formula	symmetry	theory	result
Ba2AgHg3Ga6	P-6m2, no. 187	PBEsol	volume of the conventional unit cell (Z = 1) 271.9 Å³
Pt3Cu	P4/mmm, no. 123	EAM (force field)	conventional cell volume (Z = 1) 55.80 Å³
yavapaiite-type BaHf(PO4)2	-	r2SCAN	volume of the unit cell 357.8 Å³; number of formula units Z 2
CaV4O6	Cmcm, no. 63	HSE06	volume of the unit cell 455.8 Å³; number of atoms in the cell 44; volume per atom 10.36 Å³
wurtzite mercury(II) sulfide	P6_3mc, no. 186	PET-OMat-S (machine-learned potential)	unit cell volume (Z = 2) 108.1 Å³
Lu3In3Te5Se	Cm, no. 8	r2SCAN	conventional cell volume 779.0 Å³; number of atoms in the cell 24
PtAl2In2Ga	P-4m2, no. 115	PBEsol	unit cell volume 121.3 Å³; number of atoms in the cell 6
In2Al2N3As	Pm, no. 6	r2SCAN	unit-cell volume 123.5 Å³; number of atoms in the cell 8; volume per atom 15.44 Å³
calcium disulphide	Cmcm, no. 63	HISS	volume of the unit cell 294.8 Å³; number of formula units Z 4
diphosphorus tetrahydride	P2_1/c, no. 14	r2SCAN+D4	conventional cell volume 162.2 Å³; number of atoms in the cell 12
SrInBi2	C2/m	r2SCAN	unit cell volume 250.3 Å³; number of atoms in the cell 8
BaPtCd	P-6m2, no. 187	PBE	unit cell volume (Z = 1) 88.62 Å³